DFT results

Task: estimate the HSE06 hybrid DFT result for Cu3NiO4 in Fmmm (remark: another spin order may be lower).
Answer: net moment per formula unit 3.00 μB

Task: estimate the GGA-PBE result for hexagonal lithium borocarbide in P-6m2.
Answer: net moment per formula unit 0.00 μB

Q: What does r2SCAN meta-GGA give for orthorhombic potassium arsenite in Ibam?
A: The net moment per formula unit is 0.00 μB.

Q: What does r2SCAN meta-GGA give for Cr2SnGe in Pmma?
A: The net moment per formula unit is 0.00 μB.

Task: estimate the r2SCAN meta-GGA result for tetragonal FeCoPt2 in I4/mmm.
Answer: net moment per formula unit 5.87 μB

Q: What does r2SCAN meta-GGA give for monoclinic Sr2NiP2O8 in C2/m?
A: The net moment per formula unit is 0.00 μB.

Q: What does BEEF-vdW give for tetragonal FeAg8 in I4/mmm (remark: another spin order may be lower)?
A: The net moment per formula unit is 2.89 μB.

Task: estimate the r2SCAN meta-GGA result for monoclinic Tl3ScSe3 in P2_1/m.
Answer: net moment per formula unit 0.00 μB

Task: estimate the r2SCAN meta-GGA result for Ti4CuO2 in Cmcm.
Answer: net moment per formula unit 0.00 μB

Task: estimate the GGA-PBE result for triclinic copper tungstate in P-1 (remark: doubtful; other calculations of this phase find no net moment).
Answer: net moment per formula unit 1.00 μB

Task: estimate the r2SCAN meta-GGA result for rhombohedral CuCrTe2 in R-3m (remark: another spin order may be lower).
Answer: net moment per formula unit 3.00 μB

Q: What does r2SCAN meta-GGA give for V5Pt4Ga in P4/mmm?
A: The net moment per formula unit is 0.00 μB.

Task: estimate the HSE06 hybrid DFT result for Ac2Hf2O7 in Fd-3m.
Answer: net moment per formula unit 0.00 μB

Q: What does r2SCAN meta-GGA give for monoclinic Nb2FeCo in C2/m?
A: The net moment per formula unit is 1.22 μB.

Q: What does HSE06 hybrid DFT give for LiNbO3-type magnesium titanate in R3c?
A: The net moment per formula unit is 0.00 μB.

Task: estimate the r2SCAN meta-GGA result for orthorhombic AgCrZrS4 in Imma.
Answer: net moment per formula unit 0.00 μB